Q: What does LDA give for Ba3Fe2O6 (I4/mmm, tetragonal)?
A: The unit-cell volume (Z = 2) is 321.8 Å³ and the volume per atom is 14.63 Å³.

Task: estimate the r2SCAN result for BaZnIn3 (I-4m2, tetragonal).
Answer: unit-cell volume (10 atoms) 280.2 Å³ and volume per atom 28.02 Å³

Task: estimate the r2SCAN+rVV10 result for YAl3Ge3 (R-3, rhombohedral).
Answer: volume of the conventional unit cell (hexagonal axes) 910.6 Å³ and number of formula units Z 6

Task: estimate the PBEsol result for Ca3AsClBr2 (P4/mmm, tetragonal).
Answer: cell volume V 195.3 Å³ and number of formula units Z 1

Q: What does optB88-vdW give for SnGe3 (P3m1, trigonal)?
A: The cell volume V (4 atoms) is 109.0 Å³ and the volume per atom is 27.24 Å³.

Task: estimate the r2SCAN+D3(BJ) result for Ir2Rh2Cu (Cm, monoclinic).
Answer: unit-cell volume (10 atoms) 133.7 Å³

Task: estimate the PBEsol result for Y3AlO6 (R3, rhombohedral).
Answer: unit cell volume (hexagonal axes, 30 atoms) 373.9 Å³

Q: What does r2SCAN give for BaGe2Sb2 (C2/m, monoclinic)?
A: The volume of the conventional unit cell is 304.7 Å³ and the number of atoms in the cell is 10.

Q: What does r2SCAN give for zinc-blende GaSb (F-43m)?
A: The unit cell volume is 231.1 Å³ and the number of formula units Z is 4.

Q: What does r2SCANh give for Zn2SnGeP4 (I-4, tetragonal)?
A: The unit cell volume (16 atoms) is 338.7 Å³ and the volume per atom is 21.17 Å³.

Q: What does PBE+D3 give for rock-salt ZnO (Fm-3m, cubic)?
A: The conventional cell volume (Z = 4) is 79.80 Å³ and the volume per atom is 9.975 Å³.

Q: What does WC give for Ba2RhNbO6 (Fm-3m, cubic)?
A: The unit cell volume (40 atoms) is 524.7 Å³.